Simulation summary

Crystal & Symmetry & Case & Theory & Remark & Enthalpy of formation [eV per atom] \\
\hline
orthorhombic Zr2Hf2CN & Cmmm & - & r2SCAN & - & -1.1 \\
triclinic C7H8CuN4S2 & P-1 & - & r²SCAN+rVV10 & - & 0.0 \\
orthorhombic dysprosium(III) sulfide (Dy2S3) & Pnma & - & vdW-DF3-opt2 & - & -2.2 \\
MgZn5Se6 & R32 & - & LAK & - & -0.8 \\
trigonal ordered Cd0.625Hg0.375S & P3m1 & P3m1 configuration, 12% heteroatomic pairs & PET-OMat-S (machine-learned potential) & - & -0.5 \\
monoclinic HfAg2GeO5 & P21/c & - & r2SCAN & - & -1.9 \\
trigonal Sn4Co & P3121 & - & r2SCAN & - & 0.1 \\
orthorhombic Ru2CaO5 & Immm & - & r2SCAN & - & -1.5 \\
triclinic SnZr2O5 & P-1 & - & r2SCAN & - & -3.1 \\
rhombohedral RhEuSr3O6 & R-3c & - & r2SCAN & - & -2.6 \\
cubic InNi2Sc & Fm-3m & - & r²SCAN+rVV10 & - & -0.5 \\
cubic Ba4NaSb3O12 & Im-3m & - & LDA & - & -2.5 \\
trigonal Sn2PdBa3O9 & P-3m1 & - & r2SCAN & - & -2.1 \\
rhombohedral lead zirconate (PbZrO3) & R-3c & - & r2SCAN & - & -2.7 \\
orthorhombic Au3Ba2Si & Imm2 & - & r²SCAN+rVV10 & - & -0.7 \\
tetragonal AlCu2LaGe & P4/nmm & - & r2SCAN & - & -0.6 \\
TlRe3Br10 & C2/m & - & r²SCAN+rVV10 & - & -0.5 \\
monoclinic PtCa2Si & P21/m & - & vdW-DF3-opt1 & - & -0.8 \\
tetragonal NpK3O2F5 & I41/a & - & r²SCAN+U & - & -3.2 \\
cubic InZnPtNi & F-43m & - & r2SCAN & - & -0.3 \\
rhombohedral Pd3Na2Si & R-3m & - & r2SCAN & - & -0.4 \\
hexagonal Al2FeNb6 & P-62m & - & PBEsol & - & -0.2 \\
orthorhombic Al4Ag2La & Cmmm & - & r2SCAN & - & -0.2 \\
Zr2MnGe2 & C2/m & - & r2SCAN & - & -0.7 \\
Ti3Mo4 & R-3m & - & PBEsol & - & -0.1 \\
HfTaAsP & P63mc & - & HSE06 & doubtful: it includes the strain energy of another functional's geometry & -1.0 \\
tetragonal CoMn8 & I4/mmm & - & r2SCAN & - & 0.0 \\
ZrNiAl-type AlPdY & - & - & r2SCAN & - & -0.9 \\
monoclinic Au2PdBa6 & P21/c & - & r2SCAN & - & -0.5 \\
Pb4CdS5 & R-3m & - & PET-OMAD-S (machine-learned potential) & - & -0.5 \\
hexagonal NiGdP & P63/mmc & - & r2SCAN & - & -1.3 \\
monoclinic Y6Te2S & C2/m & - & r²SCAN+rVV10 & - & -1.2 \\